First-principles data

PET-OMAD-S (machine-learned potential) predicts that AsTe (F-43m) has a cell volume V of 280.4 Å³ and a number of formula units Z of 4. DFT-HSE06 predicts that trigonal MgPtTeO₆ (P-31c, trigonal) has a cell volume (18 atoms) of 203.4 Å³. SevenNet-l3i5+D3(BJ) (machine-learned potential) gives vacancy-ordered double perovskite Rb2PdCl6 (Fm-3m) a volume of the unit cell (36 atoms) of 971.3 Å³. r2SCAN+rVV10 gives monoclinic BiAuSc₂O₆ (Cm, monoclinic) a unit-cell volume of 501.2 Å³ and a number of atoms in the cell of 40.